crystal & space group & case & theory & result & experiment \\
\hline
MgRuO$_{4}$ & Pnc2 & at T = 300 K & DFT-r2SCAN & cubic anharmonic force as a percentage of the harmonic force at classical thermal displacements 16; four-phonon scattering as a percentage of all scattering of heat-carrying phonons 4; tunnelling contribution as a percentage of thermal conductivity 4 & - \\
AgCu$_{2}$AsTe$_{4}$ & I-42m & - & r2SCAN+rVV10 & real part ε$_{1}$ of the complex permittivity for 633 nm light 11; Im(ε) at 633 nm 14 & - \\
FeCuSn$_{4}$ & I4/mcm & - & DFT-r2SCAN & d ln M/d ln V 1.79; inverse volume compressibility 71.5 GPa & - \\
TiNbGe$_{2}$As$_{2}$ & P4mm & - & SevenNet-0 (machine-learned potential) & C$_{44}$ 31.01 GPa; ν (Hill average) 0.340; isotropic aggregate V$_{P}$ 5.126 km/s; transverse wave speed c$_{T}$ in a polycrystalline solid 2.525 km/s; Debye temperature from elastic constants 327.0 K & - \\
La6ZnSb15 & Imm2 & - & r2SCAN+rVV10 & Fermi-level density of states 0.27 per eV per atom & - \\
Pt5PbP & P4/mmm & +1.2% biaxial strain in the (110) plane & DFT-HSE06 & calculated bandgap 0.00 eV & - \\
(110)-oriented Nb$_{5}$Ru surface & P4/mmm & t$_{film}$ = 4.5 Å & DFT-PBEsol & mean density of states in a window of roughly ±0.2 eV centred on E$_{F}$ 1.267 states/eV per atom & - \\
film of Ag(111) on wurtzite-structured ZnO(10−10) & - & - & r2SCAN+rVV10 with HSE06 band edges & E$_{c}$ − E$_{F}$ at the interface 0.38 eV & Ag on ZnO: Schottky barrier for electrons 0.92 eV ((11-20) face, 298 K, n-type, MOCVD epitaxial film, C-V) \\